Calculated properties

Ag2Zn3F8 (C2/m), electrons by HSE06 + spin-orbit coupling -> 600 K Seebeck coefficient when doped to 1e+18 carriers per cubic centimeter -496 μV/K, 600 K Seebeck coefficient when doped to 1e+19 carriers per cubic centimeter -300 μV/K, 600 K Seebeck coefficient when doped to 1e+20 carriers per cubic centimeter -125 μV/K
cubic perovskite KMgH$_3$, electrons in the conduction band by HSE06 + spin-orbit coupling -> 600 K Seebeck coefficient when doped to 1e+18 carriers per cubic centimeter -450 μV/K, 600 K Seebeck coefficient when doped to 1e+19 carriers per cubic centimeter -256 μV/K, 600 K Seebeck coefficient when doped to 1e+20 carriers per cubic centimeter -94 μV/K